First-principles data

- Y2Ni2Ga in Immm: r2SCAN meta-GGA r.m.s. amplitude of vibration of yttrium parallel to the a axis at 298 K 0.093 Å, root-mean-square displacement of yttrium atoms along b at 298 K 0.088 Å, u_rms of Y along c at 298 K 0.094 Å, r.m.s. amplitude of vibration of nickel parallel to the a axis at 298 K 0.088 Å, root-mean-square displacement of nickel atoms along b at 298 K 0.104 Å, u_rms of Ni along c at 298 K 0.098 Å
- monoclinic Ti₃Ni₄P₄ (titanium nickel phosphide) in Pm: r2SCAN meta-GGA C44 111 GPa, C55 90.3 GPa, C66 112 GPa, C15 -6.8 GPa, C25 1.6 GPa, C35 -15.7 GPa
- Sr2Mg2ZnAg3Si4 in Cm: r2SCAN meta-GGA (remark: doubtful: it includes the strain energy of another functional's geometry) mixing enthalpy with respect to P3̄m1 SrMgAg₂Si₂ and P3̄m1 SrMgZn₂Si₂ 4.120 meV per atom
- tetragonal ordered Ag₂Se₀.₅S₀.₅ in P4mm: r2SCAN meta-GGA ratio of bulk to shear moduli (K/G) 2.58, longitudinal sound velocity 2.44 km/s, shear sound velocity 1.23 km/s, Debye sound velocity vD 1.38 km/s, Debye temperature θD 143 K, amorphous limit of the lattice thermal conductivity 0.33 W/m-K
- monoclinic lutetium titanate in C2/m: DFT (PBEsol) minimum optical phonon frequency ω_min at the Γ point (imaginary modes negative) 100.4 1/cm
- monoclinic Na₃Mn₂SbO₆ in C2/m: r2SCAN meta-GGA calculated density 4.72 g/cm3, formation energy with respect to competing phases 46 meV per atom, crystal binding energy relative to isolated atoms 4.32 eV per atom
- orthorhombic hafnium in Fmm2: r2SCAN meta-GGA ωp 4.03 eV, √⟨v_F²⟩ 3.37 ×10⁵ m/s, product of resistivity and mean free path 11.2 ×10⁻¹⁶ Ω m², lowest free-carrier plasma energy 3.51 eV, maximum plasma frequency 4.69 eV, resistivity scaling figure of merit ρλ for the best axis 8.59 ×10⁻¹⁶ Ω m²
- Ag3RhF6 in C2/m: r2SCAN meta-GGA average Ag Bader charge 0.79 e, average Rh Bader charge 1.65 e, average F Bader charge -0.67 e